[HSE06] EuOsO4 in P-1: calculated E_gap = 1.41 eV
[r2SCAN] Zr6MnAs2 in P-62m: largest sphere-integrated spin magnetic moment = 2.75 μB
[r2SCAN] CaMgPd2Si2 in P-3m1, Pt_Pd center, 1 of 18 replaced: cell parameter a = 4.241 Å, c = 6.994 Å, average distance from the dopant site to its 7 nearest neighbors = 2.617 Å, lattice volume change on a per-atom basis = -0.039 %
[r2SCAN] iron-cobalt-boron metallic glass (60 at.% Fe, 20 at.% Co and 20 at.% B) (remark: a learned potential made the glass): harmonic lattice specific heat C_V at 100 K = 0.232 J g⁻¹ K⁻¹, harmonic lattice specific heat C_V at 150 K = 0.331 J g⁻¹ K⁻¹, harmonic lattice specific heat C_V at 200 K = 0.391 J g⁻¹ K⁻¹, harmonic lattice specific heat C_V at 250 K = 0.428 J g⁻¹ K⁻¹, harmonic lattice specific heat C_V at room temperature = 0.452 J g⁻¹ K⁻¹, harmonic lattice specific heat C_V at 400 K = 0.481 J g⁻¹ K⁻¹
[rSCAN] Ba3Sc2HfO9 in P-3m1: N(E) within ~0.4 eV of E_F = 0.799 states/eV per atom
[r2SCAN] La4MgZn3 in Pmmm: density of states at the Fermi level = 1.03 per eV per atom
[r2SCAN] Li2PaNpO6 in R-3: electron DOS effective mass = 14 m0, conduction band effective density of states N_c at room temperature = 1.3e+21 per cm³, energy difference from the first conduction band to the next with the same spin = 0.00 eV, separation between the spin-up and spin-down conduction band minima = 0.48 eV, m_h* = 5.0 m0, m*_DOS,h = 2.5 m0
[PET-OMAD-S (machine-learned potential)] CaMg2Al2Se6 in P1: ΔE_f = -1.09 eV atom⁻¹
[r2SCAN] CaPdCuGa2 in I-4m2, at a pressure of 2.5 GPa: cell volume per atom = 17.9 Å3/atom
[r2SCAN, for the best-conducting or the mean polarisation] half-Heusler MgPtSb: lowest plasmon energy for the electric field along the most conductive direction or averaged over directions = 2.15 eV
[HSE06] Sr2Pt3LiSb4 in P-4m2: cell volume per atom = 23.4 Å3/atom
[r2SCAN] ScZrCd6 in P-6m2: ΔE_f = -0.19 eV atom⁻¹
[r2SCAN] Ti5Al2Sn in I4/mmm: plasma energy = 2.68 eV, square root of the mean-square Fermi velocity = 2.55 ×10⁵ m/s, ħω_p,min = 2.15 eV, ħω_p (max) = 2.91 eV
[r2SCAN] BiMgF5 in P21/c: electron DOS effective mass = 0.93 m0, conduction band effective density of states N_c at room temperature = 2.2e+19 per cm³, energy offset of the second conduction band from the first = 0.82 eV, m_h* = 6.7 m0, m*_DOS,h = 11 m0, N_v at room temperature = 8.6e+20 per cm³
[r2SCAN+rVV10 with HSE06 band edges] Rb2AgAs3Se6 in P21/c, As on Ag's site (remark: further charges may be stable): (0/2+) transition level above the valence band = 0.59 eV, (0/2+) transition level below the conduction band = 1.55 eV
[r2SCAN] CuAuSi2 in P2/m: density of states at the Fermi level with spin-orbit coupling = 0.13 per eV per atom